| compound | Sommerfeld coefficient [mJ/(mol K²)], measured |
|---|---|
| YNi5 (polycrystal) | 36.42 |